Computed values

- intermetallic Ni$_3$Al$_7$ (space group Im$\bar{3}$m), (111) slab: the study of adsorption in BEEF-vdW (on RPBE's structures) BEEF-vdW ensemble spread of the H* binding energy 0.07 eV, Bayesian error estimate for the CO adsorption energy (BEEF-vdW) 0.12 eV, BEEF-vdW ensemble uncertainty in the adsorption energy difference between H and CO 0.11 eV